Calculated properties

Q: What does DFT-PBE give for In2HgS4 (Fd-3m, #227)?
A: The density is 5.50 g/cm³, the energy above competing phases is -23 meV/atom and the cohesive energy is 2.90 eV/atom.
As measured, In2HgS4 (Fd-3m) has a density of 5.815 g/cm³ (spinel, X-ray density).